DFT results

Zr6RhZn (R-3) by r2SCAN -> E$_{f}$ -0.22 eV/atom
NiIrP (F$\bar{4}$3m, no. 216) by r2SCAN -> E$_{f}$ -0.51 eV/atom
half-Heusler GdPdBi by r²SCAN+rVV10 -> E$_{f}$ -1.02 eV/atom
zinc platinocyanide (P4$_{2}$/mcm, no. 132) by r2SCAN -> E$_{f}$ 0.09 eV/atom
SrPd$_{2}$In$_{4}$ (Pnma, no. 62) by r2SCAN -> E$_{f}$ -0.59 eV/atom
triclinic C8H24Cl2AuN4O8 (P-1, No. 2) by rVV10 -> E$_{f}$ -0.18 eV/atom
GeSe (R-3m) by TPSS (remark: doubtful: it includes the strain energy of another functional's geometry) -> E$_{f}$ -0.28 eV/atom; vs measured: GeSe (Pnma): formation enthalpy -50.3 kJ/mol (298.15 K, fluorine combustion calorimetry)
Rb$_{2}$PrSmSe$_{4}$ (P2/m, no. 10) by r²SCAN+rVV10 -> E$_{f}$ -2.02 eV/atom
copper manganese tin sulfide (Aem2, no. 39) by SevenNet-l3i5 (machine-learned potential) -> E$_{f}$ -0.37 eV/atom
cotunnite (lead dichloride) (Pnma, no. 62) by PBEsol -> E$_{f}$ -1.19 eV/atom; vs measured: formation enthalpy -1.242 eV/atom (298 K)
Ba2Pd5Zn12 (R-3m) by r2SCAN -> E$_{f}$ -0.37 eV/atom
WSi (P4/nmm, no. 129) by r2SCAN -> E$_{f}$ -0.22 eV/atom
Mn$_{3}$Co$_{4}$ (I4/mmm, no. 139) by MS1 (remark: doubtful: it includes the strain energy of another functional's geometry) -> E$_{f}$ -0.20 eV/atom
NbAl$_{4}$ (I4/m, no. 87) by HSE06 -> E$_{f}$ -0.28 eV/atom
LaZn2Ga3 (P6/mmm) by HSE06 -> E$_{f}$ -0.37 eV/atom
Ag2HgSnS2Se2 (Amm2) by PBEsol -> E$_{f}$ -0.22 eV/atom
ZnGaSe2 (Pm) by r²SCAN+rVV10 -> E$_{f}$ -0.64 eV/atom
ordered Na$_{0.5}$Li$_{0.5}$AgCl$_{2}$ (Pmn2$_{1}$, no. 31) by r²SCAN+rVV10 -> E$_{f}$ -1.38 eV/atom
BaPu(PO$_{4}$)$_{2}$ (C2/m, no. 12) by r²SCAN+U -> E$_{f}$ -3.08 eV/atom
ordered Cd$_{0.125}$Hg$_{0.5}$Zn$_{0.375}$S (R3m, no. 160) by PBEsol -> E$_{f}$ -0.46 eV/atom
MgBe$_{2}$Te$_{3}$ (Imm2, no. 44) by PBEsol -> E$_{f}$ -0.47 eV/atom
KNa$_{2}$Pu$_{2}$O$_{7}$ (Cmcm, no. 63) by r2SCAN -> E$_{f}$ -2.53 eV/atom
PdAuSn$_{2}$ (P$\bar{3}$m1, no. 164) by r2SCAN -> E$_{f}$ -0.33 eV/atom
ordered MgS$_{0.5}$Te$_{0.5}$ (I$\bar{4}$2d, no. 122) by PET-MAD-S 1.6 (machine-learned potential) -> E$_{f}$ -1.35 eV/atom